Calculated properties

According to r2SCAN+rVV10, against HSE06's band edges, the $\mathrm{H_{i}}$ defect in In$_7$GaP$_8$ (space group F$\bar{4}$3m) has a depth ΔE of the deepest defect level from the closer of E$_c$ and E$_v$ of 0.22 eV, a donor ionization energy of 0.22 eV, an acceptor ionization energy of 1.18 eV and a formation energy of interstitial H⁺ with the Fermi level at the valence band maximum of 0.82 eV. According to DFT (r2SCAN), YSn$_2$ (space group Cmcm) has a phonon energy at which the cumulative resistivity at 77 K reaches 50% of its total of 11 meV.